La3NPBi (space group #11), (010)-oriented surface, 4.3 Å film by vdW-DF-cx → surface ionization potential 2.8 eV
3C-SiC, (110)-oriented surface by r²SCAN → surface ionization potential 5.7 eV [experiment: SiC (cubic, F-43m): surface ionisation energy = 7 eV (photoemission threshold)]